[r2SCAN] rhombohedral Hf2SnB in R-3m: product of resistivity and electron mean free path along the least favourable axis = 61.6 ×10⁻¹⁶ Ω m²
[r2SCAN] Au6Zn5Ga in Cmmm: product of resistivity and electron mean free path along the least favourable axis = 10.3 ×10⁻¹⁶ Ω m²